In4Pd2MgLa [Amm2, orthorhombic] | r2SCAN | resistivity times mean free path along worst axis: 23.9 ×10⁻¹⁶ Ω m²
SnInTe [R-3m, rhombohedral] | r2SCAN+rVV10 | volume: 36 Å³/atom